Simulation summary

1. rock-salt USb: HSE06 conventional cell volume 260.5 Å³, number of formula units Z 4, volume per atom 32.57 Å³
2. NbPt2 (space group I4/mmm): r²SCAN conventional cell volume (6 atoms) 97.41 Å³
3. Ba2AlSbS5 (space group Pnma): r²SCAN+rVV10 conventional cell volume (Z = 4) 967.7 Å³
4. tetragonal BiCuRb2Cl6 (space group P4/mmm): PET-MAD-S 1.6 (machine-learned potential) conventional cell volume 292.6 Å³, number of formula units Z 1
5. trigonal Zr2VS3Se3 (space group P3m1): PBE+D3(BJ) conventional cell volume (Z = 1) 191.3 Å³
6. monoclinic C6F6 (space group P21/c): HSE06+D3 conventional cell volume 298.1 Å³, number of formula units Z 2, volume per atom 12.42 Å³
7. tetragonal MgRb2SiS4 (space group I-42m): BLYP conventional cell volume (Z = 2) 450.3 Å³, volume per atom 28.14 Å³
8. tetragonal BiSbO2I2 (space group P4mm): r²SCAN+rVV10 conventional cell volume (6 atoms) 142.6 Å³
9. cubic Os4V3Li (space group Im-3m): r²SCAN conventional cell volume 210.6 Å³, number of atoms in the cell 16
10. monoclinic Al3B5N8 (space group Pm): PBE+D3(BJ) conventional cell volume 155.4 Å³, number of formula units Z 1
11. monoclinic PtZrS2Se2 (space group C2/m): LDA conventional cell volume (Z = 2) 250.5 Å³
12. orthorhombic Ta16Ca7PoO48 (space group Fmm2): HSEsol conventional cell volume (288 atoms) 3689 Å³, volume per atom 12.81 Å³